Calculated properties

At the MACE-MPA-0 (machine-learned potential) level, Li2H4O2BrI [Pmm2] shows a cell volume (Z = 1) of 149.0 Å³.

According to HSE06 hybrid DFT, CsCaHClF [#47] has a cell volume (Z = 1) of 121.9 Å³ and a volume per atom of 24.38 Å³.

According to PBE+D3(BJ), TaWSe4 [#187] has a cell volume (6 atoms) of 123.6 Å³ and a volume per atom of 20.60 Å³.

According to DFT (PBEsol), Hg3ZnSe4 [#160] has a cell volume (hexagonal axes) of 651.6 Å³ and a number of formula units Z of 3.

At the rev-vdW-DF2 level, Zr3S4Se2 [#157] shows a cell volume of 212.1 Å³ and a number of formula units Z of 1.

According to r2SCAN meta-GGA, rutile niobium dioxide has a cell volume of 70.63 Å³ and a number of formula units Z of 2.

At the DFT (PBEsol) level, TiSnS4 [#74] shows a cell volume (24 atoms) of 508.5 Å³.

According to DFT (PBEsol), L12 Ni3Ge has a cell volume of 43.96 Å³, a number of formula units Z of 1 and a volume per atom of 10.99 Å³.

At the DFT (PBEsol) level, In2O3 [Pbcn] shows a cell volume of 246.9 Å³ and a number of atoms in the cell of 20.

At the MACE-MPA-0 (machine-learned potential) level, Co4Pd3Ru [#71] shows a cell volume of 210.8 Å³ and a number of formula units Z of 2.

According to DFT (PBEsol), Pb4Sn2SeSTe4 [#8] has a cell volume of 730.2 Å³ and a number of formula units Z of 2.

According to PET-OMat-S (machine-learned potential), NiAu4Cu5 [#123] has a cell volume (Z = 1) of 141.4 Å³ and a volume per atom of 14.14 Å³.

According to HSE06 hybrid DFT, BaSrMgTeO6 [#129] has a cell volume (Z = 2) of 258.0 Å³.

At the r2SCAN+rVV10 level, Cu2PtCl6 [#58] shows a cell volume of 403.9 Å³ and a number of atoms in the cell of 18.

At the DFT (PBEsol) level, rock-salt NaBr [Fm-3m] shows a cell volume of 208.2 Å³ and a number of formula units Z of 4.

At the r2SCAN meta-GGA level, In2AlNSb2 [#156] shows a cell volume (6 atoms) of 155.8 Å³.